compound, symmetry, method, result
triclinic CoMnO4, P-1, r²SCAN+U, modulus of the manganese nuclear quadrupole coupling e²Qq/h 11.9 MHz; highest Mn NQR frequency 3.57 MHz
monoclinic C7H4OBr2, P2_1/m, r²SCAN+rVV10, modulus of the bromine nuclear quadrupole coupling e²Qq/h 552 MHz; highest Br NQR frequency 278 MHz
monoclinic RbHgAuS2, P2/c, r²SCAN+rVV10, modulus of the sulfur nuclear quadrupole coupling e²Qq/h 4.90 MHz; highest S NQR frequency 2.65 MHz
LiY2AlO, P4/mmm, r2SCAN, modulus of the oxygen nuclear quadrupole coupling e²Qq/h 0.070 MHz; highest O NQR frequency 0.021 MHz
monoclinic SrLa8Co2, C2/m, r2SCAN, modulus of the cobalt nuclear quadrupole coupling e²Qq/h 105 MHz; highest Co NQR frequency 22.6 MHz
C11H16ClNO2, P-1, r²SCAN+rVV10, modulus of the chlorine nuclear quadrupole coupling e²Qq/h 5.77 MHz; highest Cl NQR frequency 2.92 MHz
tetragonal Bi2O2Se, I4/mmm, r2SCAN, modulus of the oxygen nuclear quadrupole coupling e²Qq/h 0.045 MHz; highest O NQR frequency 0.014 MHz; Vzz at the Se nucleus 0.101 ×10²¹ V/m²; ηQ(Se) 0.00
TaGe, Immm, r2SCAN, modulus of the germanium nuclear quadrupole coupling e²Qq/h 39.6 MHz; highest Ge NQR frequency 6.08 MHz
rhombohedral IrPdBi6, R-3, r²SCAN+rVV10, modulus of the bismuth nuclear quadrupole coupling e²Qq/h 373 MHz; highest Bi NQR frequency 60.5 MHz
orthorhombic Sc3MgZn, Cmcm, r2SCAN, modulus of the zinc nuclear quadrupole coupling e²Qq/h 0.977 MHz; highest Zn NQR frequency 0.291 MHz
trigonal Mg2IrGa6, P-3m1, r2SCAN, modulus of the gallium nuclear quadrupole coupling e²Qq/h 23.8 MHz; highest Ga NQR frequency 12.6 MHz
tetragonal CuMg30AlO32, P4/mmm, r2SCAN, modulus of the aluminum nuclear quadrupole coupling e²Qq/h 11.2 MHz; highest Al NQR frequency 3.35 MHz
tetragonal Hf2MnPt, P4/mmm, r2SCAN, modulus of the manganese nuclear quadrupole coupling e²Qq/h 14.8 MHz; highest Mn NQR frequency 4.44 MHz
tetragonal Cs4KCuO2S, P4/mmm, r²SCAN+rVV10, modulus of the sulfur nuclear quadrupole coupling e²Qq/h 2.97 MHz; highest S NQR frequency 1.48 MHz
Ac2CoMnO6, Fm-3m, r²SCAN+U, modulus of the oxygen nuclear quadrupole coupling e²Qq/h 4.37 MHz; highest O NQR frequency 1.31 MHz
monoclinic SrCoN3, C2/m, r2SCAN, modulus of the cobalt nuclear quadrupole coupling e²Qq/h 91.0 MHz; highest Co NQR frequency 18.8 MHz
CrMnFe2N, P4/mmm, r2SCAN, modulus of the manganese nuclear quadrupole coupling e²Qq/h 20.5 MHz; highest Mn NQR frequency 6.14 MHz; Vzz at the Fe nucleus 4.58 ×10²¹ V/m²; ηQ(Fe) 0.80; Vzz at the N nucleus -1.93 ×10²¹ V/m²; ηQ(N) 0.00
orthorhombic CaMgPt, Pnma, r2SCAN, modulus of the magnesium nuclear quadrupole coupling e²Qq/h 1.79 MHz; highest Mg NQR frequency 0.534 MHz
Ca2CoNb2O8, C2/c, r²SCAN+U, modulus of the cobalt nuclear quadrupole coupling e²Qq/h 86.1 MHz; highest Co NQR frequency 18.4 MHz; Vzz at the Nb nucleus 3.54 ×10²¹ V/m²; ηQ(Nb) 0.35; modulus of the niobium nuclear quadrupole coupling e²Qq/h 27.4 MHz; highest Nb NQR frequency 4.51 MHz
orthorhombic Ba2MgHfSe5, Cmc2_1, r²SCAN+rVV10, modulus of the hafnium nuclear quadrupole coupling e²Qq/h 1501 MHz; highest Hf NQR frequency 315 MHz
monoclinic Ba2Cu2NpSe5, C2/m, r²SCAN+rVV10, modulus of the copper nuclear quadrupole coupling e²Qq/h 8.88 MHz; highest Cu NQR frequency 4.49 MHz
monoclinic Na2In2ZrS6, C2/m, r2SCAN, modulus of the indium nuclear quadrupole coupling e²Qq/h 65.8 MHz; highest In NQR frequency 10.9 MHz; Vzz at the Zr nucleus -1.80 ×10²¹ V/m²; ηQ(Zr) 0.26; modulus of the zirconium nuclear quadrupole coupling e²Qq/h 7.67 MHz; highest Zr NQR frequency 2.27 MHz
hexagonal Y3AgGeS7, P6_3, r2SCAN, modulus of the germanium nuclear quadrupole coupling e²Qq/h 12.0 MHz; highest Ge NQR frequency 2.00 MHz
tetragonal SrCu2Sn2, I4/mmm, r2SCAN, modulus of the copper nuclear quadrupole coupling e²Qq/h 3.51 MHz; highest Cu NQR frequency 1.76 MHz; Vzz at the Sn nucleus 11.4 ×10²¹ V/m²; ηQ(Sn) 0.00
trigonal LiTlMnCl6, P312, r²SCAN+U+rVV10, modulus of the chlorine nuclear quadrupole coupling e²Qq/h 30.7 MHz; highest Cl NQR frequency 16.0 MHz
CsLaHgS3, Cmcm, r²SCAN+rVV10, modulus of the lanthanum nuclear quadrupole coupling e²Qq/h 21.3 MHz; highest La NQR frequency 4.31 MHz
C10H11BrO, P21, r²SCAN+rVV10, modulus of the bromine nuclear quadrupole coupling e²Qq/h 506 MHz; highest Br NQR frequency 253 MHz
CsAlMo2O8, P-3m1, r2SCAN, modulus of the aluminum nuclear quadrupole coupling e²Qq/h 0.070 MHz; highest Al NQR frequency 0.021 MHz; Vzz at the Mo nucleus 3.25 ×10²¹ V/m²; ηQ(Mo) 0.00; modulus of the molybdenum nuclear quadrupole coupling e²Qq/h 1.73 MHz; highest Mo NQR frequency 0.519 MHz
ScInS3, P21/m, r²SCAN+rVV10, modulus of the indium nuclear quadrupole coupling e²Qq/h 286 MHz; highest In NQR frequency 46.6 MHz
monoclinic RbHgMnBr5, C2/c, r²SCAN+U+rVV10, modulus of the manganese nuclear quadrupole coupling e²Qq/h 9.98 MHz; highest Mn NQR frequency 2.70 MHz
CsBiUO6, Imma, r2SCAN, modulus of the bismuth nuclear quadrupole coupling e²Qq/h 140 MHz; highest Bi NQR frequency 23.3 MHz; Vzz at the U nucleus -23.8 ×10²¹ V/m²; ηQ(U) 1
hexagonal SrGaGe, P-6m2, r2SCAN, modulus of the gallium nuclear quadrupole coupling e²Qq/h 4.91 MHz; highest Ga NQR frequency 2.46 MHz; Vzz at the Ge nucleus -5.63 ×10²¹ V/m²; ηQ(Ge) 0.00; modulus of the germanium nuclear quadrupole coupling e²Qq/h 26.7 MHz; highest Ge NQR frequency 4.44 MHz